Computed values

Crystal; Symmetry; Functional; States at the Fermi level [per eV per atom]
CaCu2As2; I4/mmm; r²SCAN; 0.34